Calculated properties

r²SCAN gives YTaPd2Sn2 in Pmn21 an electron effective mass along the c axis of 0.44 m_e, an electron effective mass along a of 0.67 m_e and a m<sub>e</sub>*[010] of 1.2 m_e.
r²SCAN predicts that Nd<sub>3</sub>BeCrS<sub>7</sub> in P6<sub>3</sub>, hexagonal has a conduction-band effective mass parallel to the ab plane of 9.0 m_e and an electron effective mass along the c axis of 1.6 m_e.
r2SCAN+rVV10 gives Sr<sub>3</sub>Ca<sub>3</sub>SnS<sub>8</sub> in R-3m, rhombohedral a conduction-band effective mass parallel to the ab plane of 0.38 m_e and an electron effective mass along the c axis of 0.41 m_e.
r²SCAN gives Ca4AsNSe in I4mm a conduction-band effective mass parallel to the ab plane of 0.32 m_e and an electron effective mass along the c axis of 1.1 m_e.
r²SCAN gives KSrBe2(BO3)2F in P63/m a conduction-band effective mass parallel to the ab plane of 0.65 m_e and an electron effective mass along the c axis of 0.43 m_e.
r2SCAN+rVV10 predicts that Hg3GeTe2F6 in C2/m has a m<sub>e</sub>*[010] of 0.30 m_e, an electron effective mass at 6° from the c axis of 0.40 m_e and a m<sub>e</sub>* (6° from a*) of 0.92 m_e.
r²SCAN gives SnP<sub>3</sub>O<sub>9</sub> in P-6c2, hexagonal a conduction-band effective mass parallel to the ab plane of 30 m_e and an electron effective mass along the c axis of 0.51 m_e.
r2SCAN+rVV10 gives Ba<sub>3</sub>S<sub>4</sub>I<sub>2</sub> in C2/c, monoclinic an electron effective mass at 23° from [101] of 0.65 m_e, a m<sub>e</sub>*[010] of 1.4 m_e and an electron effective mass at 9° from [10−1] of 48 m_e.
r²SCAN gives Ba<sub>2</sub>PdCrO<sub>6</sub> in P-3m1, trigonal a conduction-band effective mass parallel to the ab plane of 4.8 m_e and an electron effective mass along the c axis of 1.0 m_e.
r2SCAN+rVV10 predicts that AlWReO<sub>8</sub> in P3m1, trigonal has a conduction-band effective mass parallel to the ab plane of 7.5 m_e and an electron effective mass along the c axis of 7.3 m_e.
r²SCAN gives LaBi<sub>2</sub>TaO<sub>7</sub> in Imma, orthorhombic an electron effective mass along a of 0.34 m_e, an electron effective mass along the c axis of 1.4 m_e and a m<sub>e</sub>*[010] of 3.0 m_e.
r²SCAN predicts that NaPtRhO4 in Imma has a m<sub>e</sub>*[010] of 0.97 m_e, an electron effective mass along a of 1.2 m_e and an electron effective mass along the c axis of 2.0 m_e.